DFT results

Crystal; Symmetry; Functional; Remark; Result
NiBr2; R-3m; r²SCAN+U+rVV10; -; "volume of the unit cell (hexagonal axes) 213.0 Å³; number of atoms in the cell 9; volume per atom 23.67 Å³"
monoclinic MgScGaSnN4; Pm, No. 6; GGA-PBEsol; -; "volume of the unit cell 106.6 Å³; number of formula units Z 1"
triclinic silicon monoselenide; P-1, No. 2; rVV10; -; volume of the unit cell (4 atoms) 105.5 Å³
HfZr3Re6Zn2; P3m1; r2SCAN meta-GGA; -; "volume of the unit cell 410.6 Å³; number of formula units Z 2"
monoclinic SnCO4; P2, No. 3; GGA-PBEsol; -; "volume of the unit cell 191.6 Å³; number of atoms in the cell 18; volume per atom 10.64 Å³"
cubic AgCdF3; Pm-3m, No. 221; PET-OMat-S (machine-learned potential); -; "volume of the unit cell 86.11 Å³; number of atoms in the cell 5; volume per atom 17.22 Å³"
B2 HfCo; Pm-3m; GGA-PBE; not the ground state; volume of the unit cell (2 atoms) 31.80 Å³
Ca3Hg2AsP3; Cm; PET-OMAD-S (machine-learned potential); -; "volume of the unit cell 392.5 Å³; number of atoms in the cell 18; volume per atom 21.81 Å³"